Computed values

r²SCAN run on La5YS6 (C2/m) finished: bulk resistivity times mean free path along the axis where the product is largest = 13.1 ×10⁻¹⁶ Ω m²
r²SCAN run on GaZn6 (R-3, #148) finished: average QTAIM charge of Zn = 0.01 e, average QTAIM charge of Ga = -0.04 e
r²SCAN run on YMo (R-3m) finished: mass per unit volume = 6.08 g/cm3, signed distance to the hull of all other phases (positive above) = 310 meV atom⁻¹, E_coh per atom = 4.57 eV/atom, electronic DOS g(E_F) = 0.86 per eV per atom
PET-OMat-S (machine-learned potential) run on CrZrVHfN4 (Pmm2, #25) finished: Voigt–Reuss–Hill shear modulus = 120.4 GPa, Hill-averaged Young's modulus = 308.0 GPa, largest normal-mode wavenumber at the simulation cell's Brillouin-zone center = 568.4 1/cm, ν_H = 0.279, longitudinal acoustic velocity (polycrystalline average) = 6.812 km s⁻¹, shear sound speed (polycrystalline) = 3.771 km s⁻¹
HSE06 + SOC run on rock-salt SrSe, conduction electrons finished: peak τ-scaled power factor σS²/τ at 300 K = 10 ×10¹⁰ W/(m K² s), peak τ-scaled power factor σS²/τ at 600 K = 28 ×10¹⁰ W/(m K² s), peak τ-scaled power factor σS²/τ at 900 K = 50 ×10¹⁰ W/(m K² s)
r2SCAN+rVV10 run on PaPb2AgS5 (Cmc21, #36) finished: distance to the convex hull = 4 meV atom⁻¹, E_coh per atom = 4.53 eV/atom, mass per unit volume = 6.80 g/cm3, formation energy with SOC = -0.965 eV/atom
HSE06 + SOC run on hexagonal CrSi2 finished: σ_aa/τ at zero doping and T = 900 K = 0.0030 ×10¹⁸ per Ω m s, ratio of c-axis electrical conductivity to relaxation time at 900 K without doping = 0.0047 ×10¹⁸ per Ω m s
r²SCAN run on Al10Ru2Yb (Cmcm, #63) finished: Fermi-level DOS projected onto Yb 5d orbitals (per eV per Yb atom) = 0.34, Fermi-level DOS projected onto Yb 4f orbitals (per eV per Yb atom) = 1.27, Fermi-level DOS projected onto Ru 4d orbitals (per eV per Ru atom) = 0.40, Fermi-level DOS projected onto Al 3p orbitals (per eV per Al atom) = 0.21
r2SCAN+rVV10 run on hexagonal antiperovskite BiBa3N, for T = 300 K finished: κ_L along a = 0.89 W m⁻¹ K⁻¹, LTC along the b-axis = 0.89 W m⁻¹ K⁻¹, κ_L,c = 2.8 W m⁻¹ K⁻¹
LDA run on Bi2Te2Se (C2/m, #12) finished: mean atomic volume = 31.2 Å3/atom
r2SCAN+rVV10 run on WTeSe (P-3m1, #164) finished: effective mass of electrons = 0.47 m₀
r²SCAN run on IrCo3 (Pmm2, #25) finished: Drude plasma frequency = 5.45 eV, √⟨v_F²⟩ = 3.90 ×10⁵ m/s, product of electrical resistivity ρ and carrier mean free path λ = 7.48 ×10⁻¹⁶ Ω m², minimum unscreened plasma frequency = 4.92 eV, largest principal value of ω_p = 5.96 eV, resistivity × MFP along the best axis = 6.38 ×10⁻¹⁶ Ω m²
r2SCAN+rVV10 run on MgTe(1 0 0) (F-43m, #216), terminated by half a layer of Mg over Te, from the bulk band edges finished: surface electron affinity = 4.13 eV
r²SCAN run on PbCu2Se2O6Br2 (Cmcm, #63) finished: magnitude of the Cu spin magnetic moment with spin-orbit coupling = 0.66 μB
r2SCAN shifted to the HSE06 gap run on IrAc2LiO6 (R-3, #148) finished: ordinary refractive index at 589 nm = 0.17, n (E ∥ c, λ = 589 nm) = 0.07
r²SCAN run on Co2ZrY2 (Immm, #71) finished: maximum sphere-projected spin moment = 0.80 μB